Computed values

When MgZr(PO4)2·4H2O in P-1, no. 2 is calculated with r2SCAN, the bulk over shear modulus is 1.44, the longitudinal sound speed is 5.66 km/s, the transverse sound speed is 3.40 km/s, the mean sound speed is 3.76 km/s, the Debye temperature is 523 K and the minimum lattice thermal conductivity is 1.5 W/(m K).
When rock-salt TiC in Fm-3m, no. 225 (+0.75% axial strain in the [001] direction) is calculated with HSE06, the lowest optical phonon at the zone centre (negative if imaginary) is 509.4 cm⁻¹.
When the silver aluminum tin telluride AgAlSnTe4 in I-4, no. 82 is calculated with PET-OMat-S+D3(BJ) (machine-learned potential), the lowest optical phonon at the zone centre (negative if imaginary) is 39.97 cm⁻¹.
We ran r2SCAN on CaBiGaB2O7 in Cmm2, no. 35 and found that its electron Frohlich coupling is 3.24, its electron polaron binding is 192 meV, its electron polaron mass is 1.8 m_e, its hole Frohlich coupling is 6.28 and its mean longitudinal polar phonon is 57 meV.
When V3W intermetallic in Immm, no. 71 is calculated with r2SCAN, the shear modulus is 48.9 GPa, the Young's modulus is 137 GPa, the Poisson ratio is 0.40, the density is 10 g/cm³, the hydrostatic bulk modulus is 222 GPa and the universal anisotropy index is 1.1.
When the hafnium niobium vanadium germanide Hf2NbVGe2 in Immm, no. 71 is calculated with r2SCAN (remark: metallic, and in good metals electrons carry most of the heat), the bulk over shear modulus is 1.93, the longitudinal sound speed is 5.15 km/s, the transverse sound speed is 2.85 km/s, the mean sound speed is 3.18 km/s, the Debye temperature is 366 K and the minimum lattice thermal conductivity is 0.90 W/(m K).
We ran r2SCAN on the indium gallium fluoride InGa2F9 in P321, no. 150 and found that its volume is 13 Å³/atom.
We ran r2SCAN on Sc6IrGa5 intermetallic in Cmmm, no. 65 and found that its formation energy is -0.7 eV/atom.
We ran r2SCAN on InAl4As4Sb in I-4m2 (+1.6% biaxial strain in the (001) plane) and found that its electron effective mass is 0.13 m_e.
When the barium telluride BaTe2 in I4/mcm, no. 140 is calculated with r2SCAN+rVV10, the highest phonon frequency is 181 cm-1, the mean phonon frequency is 86 cm-1, the Debye temperature of the mean phonon frequency is 165 K, the widest phonon gap is 44 cm-1, the zero point energy is 16.0 meV/atom and the isochoric specific heat at 298 K is 0.187 J/(g K).
When the In0.3125Ga0.6875P/Al0.3125Ga0.6875As0.625P0.375 interface, strained to GaAs (001) is calculated with HSE06 + spin-orbit coupling, the electron barrier from the first layer into the second is 0.029 eV, the hole barrier from the first layer into the second is -0.123 eV, the calculated first layer's gap is 1.960 eV and the calculated second layer's gap is 1.866 eV.
When YSiTe3 in P-31m, no. 162 is calculated with HSE06 + spin-orbit coupling, the undoped conductivity over relaxation time (600 K) is 6e-05 ×10¹⁸ per Ω m s and the undoped conductivity over relaxation time (900 K) is 0.0056 ×10¹⁸ per Ω m s.
When substitutional hafnium on the copper site (HfCu) in Pt7Cu intermetallic in Fm-3m, no. 225 (1 out of 4) is calculated with r2SCAN (remark: doubtful), the density of states within about 0.4 eV of the Fermi level is 1.030 states/eV per atom.
When substitutional phosphorus on the silicon site (PSi) in wurtzstannite Cu2ZnSiSe4 is calculated with r2SCAN with HSE06 band edges, the zero phonon line (hole capture at charge 0) is 0.85 eV, the relaxation energy (hole capture at charge 0) is 0.24 eV, the mean phonon energy (hole capture at charge 0) is 21 meV, the lower bound on the Huang Rhys factor (hole capture at charge 0) is 11.7, the classical barrier to nonradiative capture (hole capture at charge 0) is 0.38 eV and the emission peak if radiative (hole capture at charge 0) is 0.61 eV.
We ran r2SCAN on AgV3O8 in P-3m1 and found that its electron mass (in the ab plane) is 1.2 m_e and its electron mass (along c) is 3.4 m_e.
When NiSiSe3 in C2/m, no. 12 is calculated with r2SCAN+rVV10 shifted to the HSE06 gap, the refractive index at 589 nm (at 10° from a) is 2.65, the refractive index at 589 nm (nearly perpendicular to the ab plane) is 2.95 and the refractive index at 589 nm (along b) is 3.14.